We ran LDA on cubic InMgPtZn in F-43m, no. 216 and found that its conventional cell volume (Z = 4) is 262.9 Å³ and its volume per atom is 16.43 Å³.

We ran PET-OMAD-S (machine-learned potential) on monoclinic Nb2W9 in C2/m, no. 12 and found that its unit cell volume is 351.9 Å³, its number of atoms in the cell is 22 and its volume per atom is 16.00 Å³.

When B1 lanthanum monoselenide is calculated with r2SCAN+rVV10, the cell volume V is 224.8 Å³ and the number of formula units Z is 4.

We ran HSE06 on orthorhombic Au3Mn2Pt3 in Pmmm, no. 47 and found that its unit cell volume is 128.3 Å³ and its number of formula units Z is 1.

When tetragonal potassium hexafluoroantimonate(V) in I4/m, no. 87 is calculated with PBE0, the volume of the conventional unit cell (Z = 2) is 371.2 Å³ and the volume per atom is 23.20 Å³.

We ran HSE06 on monoclinic Ba2CuO6Te in C2/m, no. 12 and found that its conventional cell volume (Z = 4) is 570.0 Å³.

We ran PET-OMAD-S (machine-learned potential) on CdBeSeTe in Pmm2 and found that its unit cell volume (4 atoms) is 99.10 Å³.

When B2 NiAl in Pm-3m is calculated with LDA, the conventional cell volume is 22.83 Å³ and the number of atoms in the cell is 2.

When monoclinic CeCs2Na2O4 in C2/m, no. 12 is calculated with r2SCAN, the cell volume is 337.0 Å³ and the number of atoms in the cell is 18.

We ran PBE on hexagonal IrTeTh2 in P6_3/mmc, no. 194 and found that its unit cell volume (Z = 2) is 236.6 Å³.

We ran r2SCAN on cubic Be2CoIr in Fm-3m, no. 225 and found that its unit cell volume (16 atoms) is 157.8 Å³.

We ran PBEsol on bcc vanadium and found that its unit cell volume is 25.93 Å³ and its number of atoms in the cell is 2.

We ran PET-OMat-S (machine-learned potential) on orthorhombic Sc4TeY3 in Cmmm, no. 65 and found that its volume of the unit cell (16 atoms) is 474.8 Å³.

We ran r2SCAN+U on orthorhombic CuO5V2 in Pmmn, no. 59 and found that its unit-cell volume is 218.4 Å³, its number of formula units Z is 2 and its volume per atom is 13.65 Å³.

We ran r2SCAN+rVV10 on tetragonal manganese monoboride in I4_1/amd, no. 141 and found that its cell volume V (Z = 8) is 133.4 Å³ and its volume per atom is 8.341 Å³.

We ran r2SCAN on monoclinic CoTa5 in C2/m, no. 12 and found that its volume of the unit cell is 200.4 Å³ and its number of formula units Z is 2.